According to r2SCAN, CrFe4Rh5 in P4/mmm has a volume of 13.5 Å³/atom.

According to r²SCAN+rVV10, CrNbTe4 in P2/m has an exfoliation energy of 21.1 meV/Å², an exfoliation energy of 85 meV/atom, an exfoliation energy from a better stacking of 21.3 meV/Å², a layer states at Fermi level of 0.19 per eV per atom and a layer band overlap of 0.15 eV.